r2SCAN meta-GGA gives La5 Y7 (space group C2/m, #12) a volume of the unit cell (24 atoms) of 848.6 Å³. EAM (force field) predicts that TiW3 (space group P4/mmm) has a unit cell volume (4 atoms) of 64.80 Å³.